Crystal  Symmetry  System  Theory  n(0) (IPA)  Static birefringence Δn (IPA)
Li11Si6As5Te22  C2  gap: HSE06, wavelength: 589, thickness: 30  r2SCAN+rVV10 with independent particles and HSE06's gap, at long wavelengths  3.61  0.426